Calculated properties

1. amorphous Al oxynitride with 47% N: r2SCAN+rVV10 (remark: a learned potential made the glass) harmonic vibrational heat capacity per unit mass at 100 K 0.199 kJ/(kg K), harmonic vibrational heat capacity per unit mass at 150 K 0.371 kJ/(kg K), harmonic vibrational heat capacity per unit mass at 200 K 0.530 kJ/(kg K), harmonic vibrational heat capacity per unit mass at 250 K 0.664 kJ/(kg K), harmonic vibrational heat capacity per unit mass at 300 K 0.771 kJ/(kg K), harmonic vibrational heat capacity per unit mass at 400 K 0.918 kJ/(kg K)